Nb2WAu2 in P4/nmm / DFT (r2SCAN) / bulk modulus 199 GPa
delafossite ScCuO2 in #166 / DFT (LDA) / bulk modulus 162 GPa
Zr2CN in #166 / DFT (r2SCAN) / bulk modulus 247 GPa
CsAu in Pm-3m, at 1.5 GPa / DFT-PBEsol / bulk modulus 23 GPa
TiIrAl in I4mm / DFT (r2SCAN) / bulk modulus 179 GPa
BaPt2 in Fd-3m / DFT-PBEsol / bulk modulus 125 GPa
Sc3Pt4In in #166 / DFT (r2SCAN) / bulk modulus 146 GPa
Ag2CuAl2 in C2/m / DFT-PBE / bulk modulus 100 GPa